Simulation summary

formula & space group & system & theory & ZT_max (n-type, T = 900 K, κ$_{ph}$ scaled from 300 K) \\
\hline
wulfenite (PbMoO$_4$) & I4$_1$/a, #88 & temperature: 300 & derived from AMSET without the carriers' screening of phonons (r2SCAN's bands fitted to HSE06's, with spin-orbit coupling), and from the phonons' Boltzmann equation (r2SCAN) & 0.58 \\